I5 La2 in P21/m
functional: r²SCAN+rVV10
magnetic moment: 0.00 μB per atom

Ca3Fe2Si3O12 in Ia-3d
functional: r²SCAN0
remark: in its own antiferromagnetic order
magnetic moment: 0.00 μB per atom